Simulation summary

crystal; symmetry; case; functional; result
Y2C3O9; I213; O_i defect; r²SCAN with HSE06 band edges; "(+2/+1) double donor level above the valence band 0.30 eV; (+2/+1) double donor level below the conduction band 7.43 eV; (+1/0) donor level above the valence band 1.81 eV; (+1/0) donor level below the conduction band 5.92 eV"
Th4AmO10; I4/mmm; -; r²SCAN; "americium 5f occupation number per atom 5.9; normalized first moment of the occupied Am 5f projected density of states about E_F -1.31 eV; oxygen 2p occupation number per atom 4.7; normalized first moment of the occupied O 2p projected density of states about E_F -2.59 eV"